First-principles data

DFT (r2SCAN) gives monoclinic scandium iron phosphide Sc2Fe12P7 [Pm] a cell volume of 256.8 Å³ and a number of formula units Z of 1.